{"compound": "BaAg₂HfSe₄", "space_group": "I222", "method": "GGA-PBEsol", "remark": "doubtful", "orientationally averaged electronic relative permittivity ε_r,∞": 8.367, "static refractive index n(0) averaged over directions": 2.893}